Zr₆Si₁₁ in Amm2 by DFT (r2SCAN) → unit cell volume (Z = 2) 597.7 Å³, volume per atom 17.58 Å³
ReVMo₂S₈ in Pmm2 by r²SCAN+D3(BJ) → unit cell volume 207.5 Å³, number of atoms in the cell 12
cobalt in Im3̄m by DFT (LDA) → unit cell volume (2 atoms) 20.62 Å³, volume per atom 10.31 Å³
ScYN₂ in C2/m by DFT (r2SCAN) → unit cell volume (24 atoms) 314.4 Å³
Al₂BeSiN₄ in C222₁ by DFT (r2SCAN) → unit cell volume (32 atoms) 310.4 Å³
MnCo₆ in P3̄m1 by DFT (PBEsol) → unit cell volume (Z = 2) 142.8 Å³
SiC₃ in P4̄m2 by Tersoff (force field) → unit cell volume (4 atoms) 35.12 Å³
Heusler Co₂MnSi by DFT (PBEsol) → unit cell volume 171.9 Å³, number of formula units Z 4, volume per atom 10.74 Å³
SrH₂S₂ in P3̄m1 by r²SCAN+D3(BJ) → unit cell volume 108.0 Å³, number of formula units Z 1
AlPSe₄ in I222 by rev-vdW-DF2 → unit cell volume (Z = 2) 330.6 Å³
CoNiB₂ in P2₁/m by PET-OMat-S (machine-learned potential) → unit cell volume 63.09 Å³, number of formula units Z 2
ordered Cd₀.₅Hg₀.₅S in P3m1 by PET-MAD-S 1.6 (machine-learned potential) → unit cell volume (4 atoms) 103.1 Å³
ordered Hf₀.₅Ti₀.₅N in C2/m by DFT (r2SCAN) → unit cell volume (16 atoms) 170.3 Å³
CrMnLa₂O₆ in P1̄ by r²SCAN+U → unit cell volume 240.4 Å³, number of atoms in the cell 20
InCdMg₂ in P4/mmm by DFT (r2SCAN) → unit cell volume (4 atoms) 87.48 Å³
Rb3ClBr2 in P-3m1 by WC → unit cell volume (Z = 1) 231.9 Å³
Sn₂GeSiO₈ in Pmmm by DFT (PBE) → unit cell volume 128.3 Å³, number of formula units Z 1
MgCaSrAs₂ in Cmc2₁ by mBEEF → unit cell volume (20 atoms) 540.5 Å³, volume per atom 27.03 Å³
KAg7Al8O16 in P1 by r²SCANh → unit cell volume 410.9 Å³, number of formula units Z 1, volume per atom 12.84 Å³
titanium aluminide in R3̄m by AM05 → unit cell volume (hexagonal axes) 98.01 Å³, number of atoms in the cell 6
PbGe₂F₆ in C2/m by DFT (r2SCAN) → unit cell volume (18 atoms) 305.0 Å³
Zr3Sb5 in P-4n2 by DFT (r2SCAN) → unit cell volume 772.8 Å³, number of formula units Z 4
NiLaSb₂ in P4/nmm by DFT (r2SCAN) → unit cell volume (8 atoms) 197.2 Å³
Zn₂RhSc₃ in Cmmm by DFT (r2SCAN) → unit cell volume 213.8 Å³, number of formula units Z 2, volume per atom 17.82 Å³
MnP-type palladium monosilicide by MACE-MPA-0 (machine-learned potential) → unit cell volume 117.7 Å³, number of formula units Z 4
Ca2PbSnTeSe3 in Cm by r²SCAN+rVV10 → unit cell volume (Z = 2) 461.9 Å³, volume per atom 28.87 Å³
AlB₂N₂P in P3m1 by PET-OMAD-S (machine-learned potential) → unit cell volume (6 atoms) 56.37 Å³
Ag2HgI4 in P-4m2 by r²SCAN+rVV10 → unit cell volume (7 atoms) 245.6 Å³
Au₄MnHf in P4/mmm by DFT (r2SCAN) → unit cell volume (Z = 1) 106.1 Å³
diamond cubic Si in Fd-3m by Tersoff (force field) → unit cell volume 160.3 Å³, number of atoms in the cell 8
GaZn₂Sr₄ in R3̄m by DFT (r2SCAN) → unit cell volume (hexagonal axes, Z = 3) 707.7 Å³
C₁₂H₁₆K₂N₁₂O₁₆Zn in C2/m by r²SCAN+rVV10 → unit cell volume (118 atoms) 1114 Å³